DFT results

Compound & Space group & System & Method & Remark & Thermoelectric power at 600 K and a carrier density of 1e+18 cm⁻³ [uV/K] & Thermoelectric power at 600 K and a carrier density of 1e+19 cm⁻³ [uV/K] & Thermoelectric power at 600 K and a carrier density of 1e+20 cm⁻³ [uV/K] & Thermoelectric power at 600 K and a carrier density of 1e+21 cm⁻³ [uV/K] \\
\hline
laitakarite (Bi$_{4}$Se$_{3}$) & - & electron carriers & r2SCAN + spin-orbit coupling & The undoped crystal's own electrons and holes change the coefficient by 10 μV/K or more up to 10²⁰ per cm³ at 300 K, up to 10²¹ at 600 K and up to 10²¹ at 900 K, and the second set's often at heavier doping and lower temperature too. Those values hang on the overlap, and on giving electrons and holes the same relaxation time. r2SCAN can close a real gap. HSE06 gives these bands no gap & -75 & -76 & -78 & -46 \\
LaWN$_{3}$ & R3c, no. 161 & mobile holes (h⁺) & HSE06 + spin-orbit coupling & - & 728 & 529 & 333 & 153 \\